hexagonal Mg1 Pt1 Zn4 (P6/mmm)
functional: r2SCAN
absorption cross section per particle volume (C_abs/V) for a small sphere immersed in water, 400 to 700 nm: 14 μm²/μm³
absorption cross section per particle volume (C_abs/V) for a small sphere immersed in water, 700 to 1350 nm: 3.6 μm²/μm³

tetragonal Nd1 S2 (P4/nmm)
functional: r2SCAN
absorption cross section per particle volume (C_abs/V) for a small sphere immersed in water, 400 to 700 nm: 27 μm²/μm³
absorption cross section per particle volume (C_abs/V) for a small sphere immersed in water, 700 to 1350 nm: 5.3 μm²/μm³